Computed values

C18H10BrFNNiS10 (space group P1) by r²SCAN+rVV10 -> modulus of rigidity (G) 5.7 GPa, Young's modulus E 14.9 GPa, Poisson's ratio 0.30, ρ_calc 1.99 g cm⁻³, bulk modulus (K) 11.2 GPa, elastic anisotropy index Aᵁ 3.4
TaMnCo (space group Imma, orthorhombic) by r2SCAN meta-GGA -> unscreened free-carrier plasma energy ħω_p 3.00 eV, lowest of the three principal unscreened plasma energies 2.83 eV, lowest plasmon excitation energy 20.25 eV, solar absorptance αs (opaque) 39 %, visible transmittance T_vis at a film thickness of 10 nm 14 %, hyperbolic window width 0.00 eV
SmBi2O4Cl (space group P4/mmm, tetragonal) by r2SCAN meta-GGA -> rms thermal displacement of Sm atoms parallel to c at 298 K 0.089 Å, r.m.s. amplitude of thermal vibration of Sm transverse to the c-axis at T = 298 K 0.069 Å, rms thermal displacement of Bi atoms parallel to c at 298 K 0.078 Å, r.m.s. amplitude of thermal vibration of Bi transverse to the c-axis at T = 298 K 0.077 Å, rms thermal displacement of O atoms parallel to c at 298 K 0.096 Å, r.m.s. amplitude of thermal vibration of O transverse to the c-axis at T = 298 K 0.080 Å
CuNi (space group Pmma, orthorhombic) by SevenNet-l3i5 (machine-learned potential) -> B0 155 GPa
CsGd(SO4)2 (space group P-3, trigonal) by HSE06 hybrid DFT -> calculated bandgap 7.39 eV
ZnBeTe2 (space group Pmn21), Zn on Te's site, site 2a at 0 0.1 0.38 by r²SCAN+rVV10 with HSE06 band edges -> ZPL of the conduction-band-to-defect transition (initial charge state 0) 1.35 eV, structural relaxation energy after a defect of charge 0 captures an electron 0.27 eV, average vibrational quantum for electron capture by a centre of charge 0 31 meV, lower bound on the Huang–Rhys factor S for electron capture in charge state 0 8.7, classical NMP barrier (e⁻ capture, initial charge state 0) 1.09 eV, photoluminescence peak energy for radiative recombination of a conduction-band electron with the defect in charge state 0 1.09 eV
TaMo4S10 (space group P1, triclinic) by r²SCAN+rVV10 -> shortest Mo–S distance 2.40 Å, shortest Ta–S distance 2.43 Å
Ag2S (001) (space group P212121, orthorhombic), 3.5 Å thick by PBEsol+D3 (remark: doubtful: it includes the strain energy of another functional's geometry) -> surface energy per unit area 0.91 J m⁻²
Sr2AgZn3Sn4 (space group P-4m2, tetragonal) by r2SCAN meta-GGA -> shortest Zn–Sn distance 2.61 Å, shortest Ag–Sn distance 2.78 Å, shortest Sr–Sn distance 3.50 Å
TlIn3S5 (space group C2/m, monoclinic) by r2SCAN meta-GGA -> effective mass of holes in the c direction 1.0 m₀, hole mass along the b-axis 1.1 m₀, hole effective mass along a* 5.6 m₀
Sr4Sc4In3Ga (space group I4mm), -1% uniaxial strain along [110] by optPBE-vdW -> average DOS within approximately ±0.4 eV of the Fermi level 0.825 states/eV per atom, total energy per atom referenced to zero strain 0.600 meV atom⁻¹, uniaxial stress σ (positive in tension) -0.375 GPa
Ba3Pd6Sb2As (space group P-3m1, trigonal) by r²SCAN+rVV10 -> optical absorption per unit volume of a small spherical particle in water between 400 and 700 nm 18 μm²/μm³, optical absorption per unit volume of a small spherical particle in water between 700 and 1350 nm 7.1 μm²/μm³
C12H9GdN2O8 (space group Cc, monoclinic) by r²SCAN+rVV10 -> ΔEf -0.77 eV/atom
4H-SiC, nitrogen–oxygen complex (N_i–O_i) by HSE06 hybrid DFT (remark: N_i–O_i can rearrange into a lower defect; at or just beyond a band edge in HSE06) -> charge-state transition level (3−/1−) referenced to the VBM 3.13 eV, charge-state transition level (3−/1−) under the CBM 0.01 eV
ScNi (space group Cmcm, orthorhombic) by r2SCAN meta-GGA -> colour parameter L* 79, CIELAB a* -1, b* 5, chroma (C*ab) 5
La2PdSb2 (space group P63mc) by r²SCAN+rVV10 -> reflectivity (450 nm) 37 %, reflectivity (550 nm) 38 %, reflectivity (633 nm) 41 %, reflectivity (650 nm) 42 %
BaCo4B4 (space group P42/n) by r2SCAN meta-GGA -> free-carrier plasma frequency 2.25 eV, rms band velocity at the Fermi level 2.48 ×10⁵ m/s, product of resistivity and mean free path 26.4 ×10⁻¹⁶ Ω m², lowest free-carrier plasma energy 2.07 eV, Drude plasma energy (maximum over directions) 2.58 eV, resistivity–mean free path product along the best axis 18.9 ×10⁻¹⁶ Ω m²
Ba2CeThS6 (space group P21/c, monoclinic) by r²SCAN+rVV10 -> electron occupation of the 5f subshell per thorium atom 0.7, DOS-weighted average of E − E_VBM over occupied Th 5f states -0.83 eV, electron occupation of the 3p subshell per sulfur atom 4.8, DOS-weighted average of E − E_VBM over occupied S 3p states -1.22 eV
KTa3Si6N12 (space group P-62m, hexagonal) by r²SCAN+rVV10 -> net spin moment 0.00 μ_B/atom
ScZr2Zn5 (space group I4/mmm, tetragonal) by r2SCAN meta-GGA -> Re(ε) at 633 nm 6.3, ε″(633 nm) 18
amorphous Si78B22 oxynitride with 21% N by r²SCAN+rVV10 (remark: a learned potential made the glass; the cells have voids) -> phonon heat capacity Cv(100 K) in the harmonic approximation 0.248 kJ/(kg K), phonon heat capacity Cv(150 K) in the harmonic approximation 0.401 kJ/(kg K), phonon heat capacity Cv(200 K) in the harmonic approximation 0.535 kJ/(kg K), phonon heat capacity Cv(250 K) in the harmonic approximation 0.651 kJ/(kg K), phonon heat capacity Cv(300 K) in the harmonic approximation 0.750 kJ/(kg K), phonon heat capacity Cv(400 K) in the harmonic approximation 0.903 kJ/(kg K)
SnGeS2Se2 (space group P21/m), sheet, 3 layers by HSE06 hybrid DFT (remark: doubtful) -> E_vac − E_CBM 5.59 eV
Zn3Al2Te6 (space group R3) by r2SCAN meta-GGA -> volume per atom 30.4 Å³ per atom
bismuthinite (Bi2S3) by r²SCAN, Reuss's bound, as under hydrostatic pressure -> B0 24 GPa [expt.: bulk modulus 36.6 GPa]